Calculated properties

r2SCAN predicts that AgSbH6 [Fm-3m] has a unit cell volume of 410.7 Å³, a number of atoms in the cell of 32 and a volume per atom of 12.83 Å³.
r2SCAN+rVV10 predicts that MoSiSe3 [P-1] has a unit cell volume (Z = 2) of 224.6 Å³.
r2SCAN predicts that VAlGe [Fdd2] has a unit cell volume of 348.5 Å³ and a number of atoms in the cell of 24.
MS2 predicts that LaYInCd [F-43m] has a unit cell volume (16 atoms) of 446.7 Å³.
r2SCAN predicts that MnMo2N3 [P63/mmc] has a unit cell volume (12 atoms) of 120.5 Å³ and a volume per atom of 10.04 Å³.
r2SCAN+rVV10 gives Cs2AgCuCl6 [Fm-3m] a unit cell volume of 996.8 Å³ and a number of atoms in the cell of 40.
r2SCAN+rVV10 gives La3GeN [Cmcm] a unit cell volume (20 atoms) of 538.4 Å³.
PBEsol gives CaNi2Al [R-3m] a unit cell volume (hexagonal axes, 12 atoms) of 212.2 Å³.
r2SCAN predicts that KAgO [I4/mmm] has a unit cell volume of 527.0 Å³ and a number of formula units Z of 8.
PET-OMat-S (machine-learned potential) predicts that Ca4Pd4As3P [Fmm2] has a unit cell volume of 1031 Å³ and a number of formula units Z of 4.
revTPSS predicts that Sc6HO [P-31c] has a unit cell volume of 285.6 Å³ and a number of formula units Z of 2.
PBEsol predicts that LaScNi2Ga2 [P-3m1] has a unit cell volume of 106.8 Å³, a number of formula units Z of 1 and a volume per atom of 17.81 Å³.
PBEsol gives Cd6S2SeTe3 [P3m1] a unit cell volume of 355.4 Å³ and a number of formula units Z of 1.
r2SCAN gives Tl3V5O14 [P31m] a unit cell volume of 338.8 Å³, a number of atoms in the cell of 22 and a volume per atom of 15.40 Å³.
LAK predicts that K2VMnF6 [Fm-3m] has a unit cell volume (40 atoms) of 575.0 Å³ and a volume per atom of 14.38 Å³.
SevenNet-0 (machine-learned potential) gives Ba2CoAuN [P4/mmm] a unit cell volume (5 atoms) of 123.5 Å³.
r2SCAN+U predicts that Li3Mn(HPO4)(PO4) [P21] has a unit cell volume (Z = 2) of 303.6 Å³.
PET-OMat-S (machine-learned potential) predicts that Ti2Ru3Al3 [P-4m2] has a unit cell volume of 117.2 Å³, a number of atoms in the cell of 8 and a volume per atom of 14.65 Å³.
BEEF-vdW gives SiC [P3m1] a unit cell volume of 104.5 Å³, a number of atoms in the cell of 10 and a volume per atom of 10.45 Å³.
PBEsol predicts that LaZr2Si [Cmcm] has a unit cell volume (Z = 4) of 376.2 Å³.
PBEsol gives ScCu5S [P4/mmm] a unit cell volume (7 atoms) of 97.60 Å³.
PBE predicts that Si2Sb3AsO14 [P3] has a unit cell volume of 295.6 Å³ and a number of formula units Z of 1.
HSEsol gives LuCuMgS3 [Cmcm] a unit cell volume of 413.0 Å³ and a number of atoms in the cell of 24.
r2SCAN gives BeAs [P21/m] a unit cell volume of 130.9 Å³ and a number of formula units Z of 4.